HSE06+D3(BJ) run on TaNb₂S₆H₃ (space group Cm, No. 8) (remark: without LO-TO splitting) finished: highest zone-center phonon = 1562 cm⁻¹
r2SCAN+rVV10 run on BaTeS₃ (space group Pna2₁, No. 33) (remark: without LO-TO splitting) finished: highest zone-center phonon = 371 cm⁻¹
GAM run on Pb₂AlTaO₆ (space group Fm3̄m, No. 225), 3 GPa (remark: without LO-TO splitting) finished: highest zone-center phonon = 784 cm⁻¹
r2SCAN meta-GGA run on In4AlGaP4Sb2 (space group P1) (remark: without LO-TO splitting) finished: highest zone-center phonon = 411 cm⁻¹
r2SCAN+rVV10 run on Sr₂SiSe₄ (space group P2₁/m, No. 11) (remark: has imaginary modes; without LO-TO splitting) finished: highest zone-center phonon = 441 cm⁻¹
MACE-MPA-0 (machine-learned potential) run on MgGeP₂ (space group I4̄2d, No. 122), +0.75% shear deformation between [100] and [001] (remark: without LO-TO splitting) finished: highest zone-center phonon = 340 cm⁻¹
r2SCAN meta-GGA run on Na₂DyMoO₄(PO₄) (space group Ibca, No. 73) (remark: without LO-TO splitting) finished: highest zone-center phonon = 1147 cm⁻¹
PET-OMAD-S+D3(BJ) (machine-learned potential) run on In₆P₂As₃Sb (space group P4̄m2, No. 115) (remark: without LO-TO splitting) finished: highest zone-center phonon = 316 cm⁻¹